Simulation summary

SG4 predicts that Ba2Sc2Ag2Te5Se (space group Amm2) has a mixing energy relative to BaScAgSe₃ and BaScAgTe₃ in the Cmcm structure of -0.959 meV per atom.